Computed values

When Y₂AsS (R3̄m) is calculated with GGA-PBEsol, the phonon-limited resistivity at 300 K along the best direction is 15.45 μΩ cm, the ratio of the highest to the lowest resistivity by direction is 1.17, the phonon-limited resistivity at 77 K by Ziman's formula is 2.37 μΩ cm, the rise of the phonon-limited resistivity with temperature at 300 K is 0.369 % per K, the Drude lifetime of the electrons at 300 K is 11.5 fs and the plasma energy in PBEsol is 5.00 eV.
When CuPt₉CsSiAs₂ (Amm2) is calculated with r²SCAN, the phonon-limited resistivity at 300 K along the best direction is 41.67 μΩ cm.
When LaCa₂Na₅N₂ (R3̄m) is calculated with GGA-PBEsol, the phonon-limited resistivity at 300 K along the best direction is 6.62 μΩ cm, the ratio of the highest to the lowest resistivity by direction is 55.06, the phonon-limited resistivity at 77 K by Ziman's formula is 1.58 μΩ cm, the rise of the phonon-limited resistivity with temperature at 300 K is 0.367 % per K, the Drude lifetime of the electrons at 300 K is 31.9 fs and the plasma energy in PBEsol is 3.95 eV.